Computed values

With r²SCAN, we obtain for MnSbF8 [P-1] (remark: the magnetic order is undecided) a largest site-resolved magnetic moment of 3.09 Bohr magnetons, a μ0M of 0.35 T and an energy change from FM to the most stable non-FM ordering of 0.0 meV per magnetic atom.